DFT results

- C4H8AgNO4S2 (P21/c): r2SCAN+rVV10 mn* at 23° to the bc-plane normal 16 m_0, me* along b 23 m_0
- Na2BaNpCl8 (P2/m): r2SCAN+rVV10 effective electron mass at 9° to the [10−1] direction 5.7 m_0, effective electron mass at 11° to the [101] direction 49 m_0
- KCaVCl6 (P-31c): r2SCAN+U+rVV10 electron eff. mass (ab plane) 12 m_0, conduction-band effective mass along c 12 m_0
- NaCrP2S7 (C2): DFT-r2SCAN me* along b 1.7 m_0, electron mass 15° off the ab-plane normal 13 m_0, me* at 15° from a 35 m_0
- beta-PbAlO(BO3): DFT-r2SCAN me* along b 0.55 m_0, conduction-band effective mass along c 0.60 m_0, effective electron mass in the a direction 1.2 m_0
- BiMgGaS4 (Imma): DFT-r2SCAN me* along b 0.17 m_0, effective electron mass in the a direction 0.31 m_0, conduction-band effective mass along c 0.32 m_0
- AcNiPuS4 (P-1): DFT-r2SCAN electron effective mass me* (6° off the b-axis) 2.7 m_0, effective electron mass at 13° to the [101] direction 15 m_0, effective electron mass at 23° to the [10−1] direction 23 m_0
- Cs3Na2SnP3 (Cmce): r2SCAN+rVV10 effective electron mass in the a direction 0.51 m_0, me* along b 0.89 m_0, conduction-band effective mass along c 1.4 m_0
- AgNO3 (R3c): DFT-r2SCAN electron eff. mass (ab plane) 1.1 m_0, conduction-band effective mass along c 7.0 m_0
- K2Be2Si6O15 (Cmc21): DFT-r2SCAN effective electron mass in the a direction 0.54 m_0, me* along b 0.55 m_0, conduction-band effective mass along c 0.56 m_0
- Li2CuHgCl6 (P1): DFT-r2SCAN effective electron mass at 11° to the [10−1] direction 7.1 m_0, me* at 18° from a 30 m_0
- Ag6Zn3F14 (P3): DFT-r2SCAN electron eff. mass (ab plane) 9.4 m_0
- Sr2Cu2HfSe5 (C2/m): DFT-r2SCAN me* along b 0.23 m_0, effective electron mass at 12° to the [10−1] direction 0.51 m_0, effective electron mass at 10° to the [101] direction 3.2 m_0
- CsP (P212121): r2SCAN+rVV10 effective electron mass in the a direction 0.34 m_0, conduction-band effective mass along c 0.67 m_0, me* along b 2.8 m_0
- Tl(H2)(SH) (Pmc21): r2SCAN+rVV10 effective electron mass in the a direction 0.45 m_0, conduction-band effective mass along c 0.46 m_0, me* along b 0.76 m_0
- Cs2KPbF8 (P2/m): DFT-r2SCAN conduction-band effective mass along c 25 m_0
- Ag2PtBr6 (R-3): r2SCAN+rVV10 electron eff. mass (ab plane) 1.9 m_0, conduction-band effective mass along c 1.3 m_0
- KMoH2Cl8 (P-1): r2SCAN+U+rVV10 me* at 3° from a 1.7 m_0, electron effective mass me* (7° off the b-axis) 5.2 m_0, electron mass 6° off the ab-plane normal 17 m_0
- SnB4S7 (Pmn21): DFT-r2SCAN effective electron mass in the a direction 0.38 m_0, conduction-band effective mass along c 0.76 m_0, me* along b 2.0 m_0
- CaNiCoO(PO4)2 (Pm): r2SCAN+U me* along b 1.4 m_0
- K3UO4 (P2/c): r2SCAN+U electron effective mass me* at 2° from c 5.4 m_0
- K2BrCl (R-3m): r2SCAN+rVV10 electron eff. mass (ab plane) 0.42 m_0, conduction-band effective mass along c 0.41 m_0
- Zn2(SeO3)F2 (Pnma): DFT-r2SCAN effective electron mass in the a direction 2.1 m_0, me* along b 3.0 m_0, conduction-band effective mass along c 4.9 m_0
- NpHfS4 (C2/m): r2SCAN+rVV10 electron effective mass me* at 5° from c 2.6 m_0, me* along b 4.1 m_0, mn* at 5° to the bc-plane normal 9.7 m_0